## Mg1 O3 Zn2 (space group No. 157)
PET-OMAD-S (machine-learned potential) results
cell volume: 142.2 Å³
number of formula units Z: 2
volume per atom: 11.85 Å³

## Ge3 P4 (space group No. 215)
r²SCAN+rVV10 results
unit-cell volume: 140.8 Å³
number of formula units Z: 1
volume per atom: 20.12 Å³

## Ni2 Si4 Ti3 (space group No. 12)
r²SCAN results
cell volume (18 atoms): 243.6 Å³
volume per atom: 13.53 Å³

## Sn(PO4)(OH)·H2O (space group No. 2)
r²SCAN results
cell volume (Z = 2): 241.3 Å³
volume per atom: 10.97 Å³

## Cd2 S1 Se1 (space group No. 156)
PBEsol+D3 results
unit cell volume: 208.5 Å³
number of atoms in the cell: 8

## Ag5 La1 (space group No. 216)
vdW-DF-cx results
cell volume (24 atoms): 474.2 Å³

## Ca1 F3 Tl1 (space group No. 161)
r²SCAN results
unit-cell volume (hexagonal axes): 523.8 Å³
number of atoms in the cell: 30

## Fe3 Te2 (space group No. 72)
r²SCAN+rVV10 results
volume of the conventional unit cell: 412.0 Å³
number of atoms in the cell: 20

## Hf1 Pa1 Rh2 (space group No. 225)
r²SCAN results
cell volume: 302.2 Å³
number of atoms in the cell: 16

## Cd5 S2 Se2 Te1 (space group No. 119)
PBEsol results
cell volume (20 atoms): 558.2 Å³
volume per atom: 27.91 Å³

## Ba5 Hf2 O15 W2 (space group No. 164)
r²SCAN results
volume of the unit cell: 344.4 Å³
number of atoms in the cell: 24

## Ag5 Ba6 Pd1 (space group No. 65)
r²SCAN+D3(BJ)-ATM results
volume of the conventional unit cell: 773.8 Å³
number of atoms in the cell: 24

## greenockite (CdS)
LDA results
unit-cell volume: 97.72 Å³
number of formula units Z: 2

## Zr6Pd5Pt (space group P-1)
r²SCAN results
volume of the conventional unit cell (12 atoms): 223.3 Å³

## Hf1 S17 Th8 (space group No. 12)
r²SCAN results
unit-cell volume (Z = 2): 1263 Å³

## Ga4 Ir2 La1 Rh1 (space group No. 166)
r²SCAN results
unit cell volume (hexagonal axes, Z = 3): 415.7 Å³
volume per atom: 17.32 Å³

## SrPdZn (space group P-6m2)
HSE06 results
volume of the conventional unit cell (3 atoms): 73.89 Å³
volume per atom: 24.63 Å³

## chalcopyrite AgGaSe2
PET-MAD-S 1.6 (machine-learned potential) results
unit-cell volume: 397.9 Å³
number of atoms in the cell: 16

## 2H-WSe2
r²SCAN+rVV10 results
cell volume: 124.0 Å³
number of atoms in the cell: 6
volume per atom: 20.67 Å³

## spinel MgGa2O4 (space group No. 227)
PBE results
cell volume V (Z = 8): 613.1 Å³

## Co3 Ni3 W2 (space group No. 155)
r²SCAN results
conventional cell volume (hexagonal axes, 24 atoms): 279.5 Å³

## SiSCl2 (space group C2/m)
rVV10 results
volume of the conventional unit cell (Z = 4): 365.8 Å³

## O1 Ti1 (space group No. 187)
HSE06 results
cell volume (Z = 1): 18.90 Å³

## N6 Nb3 Ta2 V1 (space group No. 143)
r²SCAN results
cell volume: 133.2 Å³
number of formula units Z: 1
volume per atom: 11.10 Å³

## Al1 H1 O4 Te1 (space group No. 11)
r²SCAN+D4 results
volume of the unit cell (14 atoms): 154.4 Å³

## Cr2 Sc1 W3 (space group No. 8)
PET-OMat-S (machine-learned potential) results
unit cell volume: 182.6 Å³
number of formula units Z: 2
volume per atom: 15.22 Å³

## Te2S3 (space group Cm)
r²SCAN+rVV10 results
cell volume V (Z = 6): 785.7 Å³
volume per atom: 26.19 Å³

## C1 Sc3 (space group No. 166)
r²SCAN results
unit cell volume (hexagonal axes): 237.6 Å³
number of atoms in the cell: 12

## Cd3 Se4 Zn1 (space group No. 8)
MACE-MPA-0 (machine-learned potential) results
conventional cell volume: 456.2 Å³
number of formula units Z: 2

## WRe3C4 (space group P-6m2)
r²SCAN results
unit cell volume: 80.56 Å³
number of formula units Z: 1

## CdCoTa2O7 (space group Ima2)
PBE+U results
volume of the conventional unit cell (44 atoms): 569.8 Å³

## Ca1 Cd1 O1 S1 (space group No. 186)
LDA results
cell volume V: 147.8 Å³
number of formula units Z: 2